Calculated properties

Formula & Symmetry & System & Functional & Remark & Result \\
\hline
amorphous ZrSiO4 & - & Cl on O's site, mean over sites & r²SCAN & the same calculation in HSE06 failed its lab check; a learned potential made the glass & transition level above valence band (+1/0) 3.90 eV; transition level above valence band (0/-1) 3.21 eV; transition level above valence band (+1/-1) 3.56 eV \\
tetragonal AuNi$_2$ & I4/mmm & - & GGA-PBEsol & - & magnetic moment 0.36 μB per atom \\
KCuVBr5 & C2/c & - & r2SCAN+U+rVV10 & - & hole mass (along b) 1.2 m_e; hole mass (at 17° from the normal to the ab plane) 1.6 m_e; hole mass (at 17° from a) 1.9 m_e \\
MnPdZn2 & Fm-3m & - & r²SCAN & - & colour CIELAB (L*) 77; colour CIELAB (a*) 8; colour CIELAB (b*) 24; colour CIELAB (C*) 25 \\
CaYIr6B4 & Pmmm & - & r²SCAN & - & net spin moment (with spin-orbit coupling) 0.11 μB per formula unit \\
rhombohedral Tl$_2$MnCr$_3$F$_{12}$ & R$\bar{3}$m & - & r2SCAN+U & - & calculated whole band gap of the insulating spin 3.66 eV \\
tetragonal Sm$_2$InGe$_2$ & P4/mbm & - & r²SCAN & - & resistivity times mean free path along worst axis 27.1 ×10⁻¹⁶ Ω m² \\
La6AuGe2 & Immm & - & r²SCAN & - & mean Bader charge (La) 0.90 e; mean Bader charge (Au) -2.14 e; mean Bader charge (Ge) -1.62 e \\
trigonal In$_7$Sn$_2$ & P$\bar{3}$1m & - & rSCAN & - & density of states within about 0.2 eV of the Fermi level 0.534 states/eV per atom \\
tetragonal HfVGe & P4/nmm & - & r²SCAN & - & mean phonon frequency (Hf) 129 cm-1; mean phonon frequency (V) 241 cm-1; mean phonon frequency (Ge) 211 cm-1 \\
Mn5Fe5C4 & P1 & - & r²SCAN & - & mean Bader charge (Mn) 0.71 e; mean Bader charge (Fe) 0.42 e; mean Bader charge (C) -1.41 e \\
Rb4KH5 & R-3m & -3% biaxial strain in the (0001) plane, other dimensions held & r²SCAN & - & static dielectric constant 6.8 \\